Calculated properties

compound; space group; case; theory; result
CdP₄; P2₁/c; -; HSE06 + SOC; "intrinsic thermopower along the most conductive direction at 600 K 694 uV/K; intrinsic thermopower along the most conductive direction at 900 K 517 uV/K; Seebeck coefficient α without doping (second most conductive axis, T = 600 K) -487 uV/K; Seebeck coefficient α without doping (second most conductive axis, T = 900 K) -318 uV/K; 600 K undoped thermopower along the axis of third-highest σ 285 uV/K; 900 K undoped thermopower along the axis of third-highest σ 180 uV/K"
Sr₃ZnPtO₆; R-3c; temp. 300 K; r2SCAN; "lattice thermal conductivity (k_L) 2.3 W/mK; isotopically pure lattice thermal conductivity 2.3 W/mK; polycrystalline lattice thermal conductivity (100 nm grain size) 2.0 W/mK; thermal diffusivity due to phonons 0.91 mm²/s; heat capacity at constant volume (C_v) 2.54 MJ/(m³ K); heat-capacity-weighted anharmonic phonon linewidth as a percentage of frequency 5.3"
NiPt₂P₆; P-3; -; HSE06; "calculated lowest direct bandgap 0.95 eV; calculated band gap with SOC 0.23 eV"
orthorhombic ZnSb; Pbca; -; r2SCAN; "Fröhlich coupling constant α for holes 0.119; E_bind of the hole polaron 2.0 meV; hole polaron effective mass 0.20 m₀; mean longitudinal optical phonon energy 17 meV"
bixbyite-type Ni₂O₃; -; -; r2SCAN+U; magnetic moment per atom 0.4 Bohr magnetons per atom
LiCo₂GaS₄; I-42m; -; PBEsol+U; magnetic moment per atom 0.0 Bohr magnetons per atom
LaMg₅Pd₂; Immm; -; r2SCAN; "interband imaginary permittivity ε″ at 0.5 eV 107; interband imaginary permittivity ε″ at 0.75 eV 61; interband imaginary permittivity ε″ at 1 eV 37; interband imaginary permittivity ε″ at 1.25 eV 26; interband imaginary permittivity ε″ at 1.5 eV 17; interband imaginary permittivity ε″ at 2 eV 10"
As₂O₃; P2₁; -; r2SCAN and r2SCAN+rVV10; "maximum Pockels coefficient r_max 0.97 pm/V; (n³r)_max 7.32 pm/V; maximum n³r/ε with ε along the applied field 0.93 pm/V"